TiMnRh2 (space group P4/mmm) | DFT-r2SCAN | energy above hull (E_hull) 20 meV/atom | E_coh 5.44 eV per atom | total DOS at the Fermi energy 0.24 per eV per atom | band-structure Sommerfeld coefficient γ_band 2.24 mJ/(mol K²) | ρ 8.94 g/cm³
Sr6MnIn(BO3)6 (space group P-1, No. 2) | r2SCAN+U | 50 K vibrational entropy 38 J/(mol K) | 100 K vibrational entropy 154 J/(mol K) | 200 K vibrational entropy 394 J/(mol K) | 298 K vibrational entropy 589 J/(mol K) | 600 K vibrational entropy 1024 J/(mol K) | 1000 K vibrational entropy 1395 J/(mol K)
DyPt8P2 (space group C2/m, No. 12) | r2SCAN, harmonic | r²SCAN-calculated S_vib at 298 K 434 J/(mol K) | r2SCAN frequency of the highest-lying Γ phonon before the LO-TO correction 469 1/cm | wavenumber of the largest imaginary mode at the r²SCAN level (written as negative, 0 if absent) 0 1/cm | minimum optical phonon frequency at q = 0 (r2SCAN, imaginary given as negative) 55 1/cm | r2SCAN phonon frequency averaged over all modes 151 1/cm | vibrational zero-point energy at the r²SCAN level 28.1 meV/atom
1T-NbS2 (space group P-3m1, No. 164), -1% uniaxial strain along [0001] | PBEsol+DMFT | electronic heat capacity coefficient 5.214 mJ/(mol K²) [experiment: unstrained NbS2 (phase not stated): Sommerfeld coefficient 10.71 mJ/(mol K²)]
Y4RuRh (space group I41/amd, No. 141) | DFT-r2SCAN | energy above hull (E_hull) 93 meV/atom | E_coh 5.12 eV per atom | total DOS at the Fermi energy 0.59 per eV per atom | band-structure Sommerfeld coefficient γ_band 8.40 mJ/(mol K²) | ρ 6.00 g/cm³
MgAg5Sb (space group P4/mmm, No. 123) | DFT-r2SCAN | energy above hull (E_hull) 146 meV/atom | E_coh 2.63 eV per atom | total DOS at the Fermi energy 0.38 per eV per atom | band-structure Sommerfeld coefficient γ_band 6.37 mJ/(mol K²) | ρ 8.18 g/cm³ | formation energy E_f calculated with spin–orbit coupling (SOC) 0.023 eV per atom
Pt5Cu7 (space group P2, No. 3) | DFT-r2SCAN | energy above hull (E_hull) 22 meV/atom | E_coh 4.79 eV per atom | total DOS at the Fermi energy 0.39 per eV per atom | band-structure Sommerfeld coefficient γ_band 11.0 mJ/(mol K²) | ρ 14.82 g/cm³ | formation energy E_f calculated with spin–orbit coupling (SOC) -0.143 eV per atom
Ti2Ir2Au (space group P4/mbm, No. 127) | DFT-r2SCAN | energy above hull (E_hull) 66 meV/atom | E_coh 6.14 eV per atom | total DOS at the Fermi energy 0.51 per eV per atom | band-structure Sommerfeld coefficient γ_band 5.95 mJ/(mol K²) | ρ 14.15 g/cm³ | formation energy E_f calculated with spin–orbit coupling (SOC) -0.733 eV per atom
Co2Pt (space group C2/m, No. 12) | PBEsol+DMFT | electronic heat capacity coefficient 47.97 mJ/(mol K²)
ZrTiFe2 (space group P4/mmm, No. 123) | DFT-r2SCAN | energy above hull (E_hull) 106 meV/atom | E_coh 5.01 eV per atom | total DOS at the Fermi energy 0.81 per eV per atom | band-structure Sommerfeld coefficient γ_band 7.64 mJ/(mol K²) | ρ 6.86 g/cm³
Am2SnS5 (space group Pbam, No. 55) | DFT-r2SCAN | energy above hull (E_hull) 10 meV/atom | E_coh 4.26 eV per atom | total DOS at the Fermi energy 0.68 per eV per atom | band-structure Sommerfeld coefficient γ_band 12.72 mJ/(mol K²) | ρ 7.43 g/cm³ | formation energy E_f calculated with spin–orbit coupling (SOC) -1.457 eV per atom
PdAu3 (space group P63/mmc, No. 194) | PBEsol+DMFT | electronic heat capacity coefficient 2.628 mJ/(mol K²)
Ti (space group Fd-3m, No. 227) | PBEsol+DMFT | electronic heat capacity coefficient 19.39 mJ/(mol K²) [experiment: Ti (P63/mmc): Sommerfeld coefficient 3.4 mJ/(mol K²) (low-temperature calorimetry)]
TiIrRhSn (space group I-4m2, No. 119) | PBEsol+DMFT | electronic heat capacity coefficient 3.008 mJ/(mol K²)
ZrRh2Zn (space group P4/mmm, No. 123) | DFT-r2SCAN | energy above hull (E_hull) 15 meV/atom | E_coh 5.34 eV per atom | total DOS at the Fermi energy 0.15 per eV per atom | band-structure Sommerfeld coefficient γ_band 1.40 mJ/(mol K²) | ρ 9.89 g/cm³
NbCo3Al2 (space group P4/mmm) | DFT-r2SCAN | energy above hull (E_hull) 101 meV/atom | E_coh 5.02 eV per atom | total DOS at the Fermi energy 0.35 per eV per atom | band-structure Sommerfeld coefficient γ_band 4.98 mJ/(mol K²) | ρ 7.18 g/cm³
SrPd5Sb2 (space group Immm, No. 71) | DFT-r2SCAN | energy above hull (E_hull) 67 meV/atom | E_coh 4.00 eV per atom | total DOS at the Fermi energy 0.53 per eV per atom | band-structure Sommerfeld coefficient γ_band 9.92 mJ/(mol K²) | ρ 8.88 g/cm³ | formation energy E_f calculated with spin–orbit coupling (SOC) -0.576 eV per atom
HfZrNi4Al2 (space group P-6m2, No. 187) | PBEsol+DMFT | electronic heat capacity coefficient 15.448 mJ/(mol K²)
SrGa2 (space group P6/mmm, No. 191) | r2SCAN, harmonic, at constant volume | harmonic heat capacity CV at 298 K (r2SCAN) 72.3 J/(mol K)
WMoNiRu (space group Pmmm, No. 47) | DFT-r2SCAN | energy above hull (E_hull) 56 meV/atom | E_coh 6.12 eV per atom | total DOS at the Fermi energy 0.61 per eV per atom | band-structure Sommerfeld coefficient γ_band 5.80 mJ/(mol K²) | ρ 13.23 g/cm³ | formation energy E_f calculated with spin–orbit coupling (SOC) 0.021 eV per atom
hexagonal Mn5Si3 | r2SCAN+DMFT at 600 K with a fixed double counting | smaller of the magnetic-ion shares of the valence and conduction band edge states in DMFT, taken as 0 when no gap exists or a wide band sets it 0.00 % | electronic heat capacity coefficient by DMFT 74.4 mJ/(mol K²)
Co2TeO6 (space group P42/mnm, No. 136) | r2SCAN+U | 50 K vibrational entropy 2.7 J/(mol K) | 100 K vibrational entropy 18.9 J/(mol K) | 200 K vibrational entropy 70.2 J/(mol K) | 298 K vibrational entropy 121.5 J/(mol K) | 600 K vibrational entropy 246.6 J/(mol K) | 1000 K vibrational entropy 352.8 J/(mol K)
CoPt9Al2 (space group P4/mmm, No. 123) | DFT-r2SCAN | energy above hull (E_hull) 18 meV/atom | E_coh 5.77 eV per atom | total DOS at the Fermi energy 0.69 per eV per atom | band-structure Sommerfeld coefficient γ_band 19.4 mJ/(mol K²) | ρ 17.65 g/cm³ | formation energy E_f calculated with spin–orbit coupling (SOC) -0.491 eV per atom
YbCuAl (space group P-62m) | DFT-r2SCAN | energy above hull (E_hull) 1 meV/atom | E_coh 3.56 eV per atom | total DOS at the Fermi energy 0.98 per eV per atom | band-structure Sommerfeld coefficient γ_band 6.96 mJ/(mol K²) | ρ 7.81 g/cm³ | formation energy E_f calculated with spin–orbit coupling (SOC) -0.412 eV per atom [experiment: Sommerfeld coefficient 260.1 mJ/(mol K²)]
Al3GaN4 (space group Cm) | DFT-PBEsol | coefficient of linear expansion at 300 K averaged over the three principal axes 3.091 10⁻⁶/K | Gruneisen gamma at 300 K 0.747 | isobaric heat capacity Cp at T = 300 K 127.68 J/(mol K) | standard entropy at 298.15 K 95.68 J/(mol K)
EuCd2As2 (space group P-3m1, No. 164) | r2SCAN+rVV10 | energy above hull (E_hull) 0.0 meV/atom | E_coh 3.02 eV per atom | total DOS at the Fermi energy 0.04 per eV per atom | band-structure Sommerfeld coefficient γ_band 0.50 mJ/(mol K²) | ρ 7.10 g/cm³
Mg5Zn3 (space group Cmmm, No. 65) | DFT-r2SCAN | energy above hull (E_hull) 58 meV/atom | E_coh 1.66 eV per atom | total DOS at the Fermi energy 0.32 per eV per atom | band-structure Sommerfeld coefficient γ_band 6.00 mJ/(mol K²) | ρ 3.54 g/cm³
Sc3Zr2In4 (space group C2/m, No. 12) | DFT-r2SCAN | energy above hull (E_hull) 74 meV/atom | E_coh 4.09 eV per atom | total DOS at the Fermi energy 0.55 per eV per atom | band-structure Sommerfeld coefficient γ_band 11.70 mJ/(mol K²) | ρ 6.35 g/cm³
TiGaAl (space group Cmcm, No. 63) | DFT-r2SCAN | energy above hull (E_hull) 77 meV/atom | E_coh 4.11 eV per atom | total DOS at the Fermi energy 0.56 per eV per atom | band-structure Sommerfeld coefficient γ_band 3.99 mJ/(mol K²) | ρ 5.05 g/cm³
TiNi6Sb (space group P4/mmm, No. 123) | PBEsol+DMFT | electronic heat capacity coefficient 10.736 mJ/(mol K²)
NiS2 (space group P63mc, No. 186), -1.2% uniaxial strain along [11-20] | PBEsol+DMFT | electronic heat capacity coefficient 2.787 mJ/(mol K²)
In2V2O7 (space group C2/m, No. 12) | PBEsol+DMFT | electronic heat capacity coefficient 70.55 mJ/(mol K²)